Simulation summary

crystal  symmetry  functional  remark  result
AuZnAl  Fddd  r²SCAN  -  cell volume 870.2 Å³; number of atoms in the cell 48; volume per atom 18.13 Å³
spinel CdY<sub>2</sub>Se<sub>4</sub>  -  r2SCAN+rVV10  -  cell volume (Z = 8) 1594 Å³; volume per atom 28.46 Å³
orthorhombic ZnNi<sub>2</sub>O<sub>4</sub> (zinc nickel oxide)  Imma, No. 74  GGA-PBE  -  cell volume (Z = 4) 286.0 Å³
tetragonal Fe<sub>6</sub>ZnGe (iron zinc germanide)  P4/mmm, No. 123  r²SCAN  -  cell volume 96.11 Å³; number of atoms in the cell 8
LuSBr  R-3m  r2SCANh  -  cell volume (hexagonal axes, 18 atoms) 500.6 Å³; volume per atom 27.81 Å³
trigonal Hg<sub>3</sub>SeTe<sub>2</sub>  P3m1, No. 156  Stillinger-Weber (force field)  -  cell volume 190.6 Å³; number of formula units Z 1
orthorhombic ordered Na<sub>0.5</sub>Li<sub>1.5</sub>BeF<sub>4</sub>  Ima2, No. 46  r²SCAN  -  cell volume (56 atoms) 542.6 Å³; volume per atom 9.690 Å³
rhombohedral silver tantalate  R3c, No. 161  MS2  -  cell volume (hexagonal axes) 360.9 Å³; number of atoms in the cell 30
orthorhombic La<sub>8</sub>Ni<sub>3</sub>CoO<sub>16</sub> (lanthanum nickel cobalt oxide)  Pmma, No. 51  r2SCAN+U  -  cell volume 769.4 Å³; number of atoms in the cell 56
cubic V-Ag-Au compound V<sub>6</sub>AgAu  Pm-3, No. 200  r²SCAN  -  cell volume 113.7 Å³; number of atoms in the cell 8
tetragonal ZrCu<sub>4</sub>Si<sub>2</sub> (zirconium copper silicide)  P4<sub>2</sub>/mnm, No. 136  revTPSS  -  cell volume 184.9 Å³; number of atoms in the cell 14
tetragonal ordered PdHg<sub>0.5</sub>Zn<sub>0.5</sub>  P4/mmm, No. 123  r²SCAN  -  cell volume (4 atoms) 62.84 Å³
1T-NbTe2  P-3m1  rev-vdW-DF2  -  cell volume 80.07 Å³; number of atoms in the cell 3; volume per atom 26.69 Å³
monoclinic CuSr<sub>2</sub>N<sub>2</sub>O<sub>8</sub>  C2/m, No. 12  GGA-PBEsol  doubtful  cell volume (26 atoms) 331.0 Å³
trigonal tellurium  P3<sub>1</sub>21, No. 152  DFT-LDA  -  cell volume 93.41 Å³; number of atoms in the cell 3
Re3SnSbAs5  Cmce  r2SCAN+rVV10  -  cell volume 1433 Å³; number of atoms in the cell 80; volume per atom 17.91 Å³
monoclinic Ta-W-Mo compound TaW<sub>2</sub>Mo  P2/m, No. 10  GGA-PBE  -  cell volume (4 atoms) 65.53 Å³; volume per atom 16.38 Å³
tetragonal La<sub>4</sub>Zn<sub>8</sub>C<sub>4</sub>As<sub>3</sub>P  I4mm, No. 107  MACE-MPA-0 (machine-learned potential)  -  cell volume (Z = 2) 756.7 Å³
B2 PdAl  Pm-3m  MS1  -  cell volume (Z = 1) 28.26 Å³
hexagonal GaTlSSe  P-6m2, No. 187  r2SCAN+D3(BJ)  -  cell volume (Z = 2) 209.2 Å³; volume per atom 26.15 Å³
triclinic silver dimolybdate  -  r²SCAN  -  cell volume (22 atoms) 297.2 Å³; volume per atom 13.51 Å³
LiAlH4  C2221  r²SCAN  -  cell volume 327.8 Å³; number of formula units Z 4
Sr2VTaO6  P4/mmm  PET-OMat-S (machine-learned potential)  -  cell volume 130.5 Å³; number of formula units Z 1
La4Se5S  P-1  GGA-PBEsol  -  cell volume 327.1 Å³; number of formula units Z 1; volume per atom 32.71 Å³
orthorhombic Ru-Cu-Al compound RuCu<sub>2</sub>Al<sub>3</sub>  Fmm2, No. 42  GGA-PBE  -  cell volume (Z = 4) 337.5 Å³
rhombohedral Gd<sub>3</sub>InO<sub>6</sub> (gadolinium indium oxide)  R-3, No. 148  r²SCAN  -  cell volume (hexagonal axes, 60 atoms) 903.6 Å³; volume per atom 15.06 Å³
trigonal magnesium germanium nitride  P3m1, No. 156  GGA-PBEsol  -  cell volume 47.93 Å³; number of atoms in the cell 4
Al  Fm-3m  PBEsol+D3(BJ)  -  cell volume (4 atoms) 62.48 Å³
rhombohedral CaSiH<sub>6</sub>  R-3m, No. 166  r2SCAN+rVV10  -  cell volume (hexagonal axes, 24 atoms) 204.0 Å³
orthorhombic K<sub>2</sub>PdAs<sub>2</sub> (potassium palladium arsenide)  Cmcm, No. 63  r2SCAN+rVV10  -  cell volume (Z = 4) 547.0 Å³; volume per atom 27.35 Å³
Nb3Hg2  I4/mmm  HISS  -  cell volume 189.3 Å³; number of atoms in the cell 10; volume per atom 18.93 Å³
Mn3MoO6  R-3  r2SCAN+U  -  cell volume (hexagonal axes) 706.2 Å³; number of formula units Z 6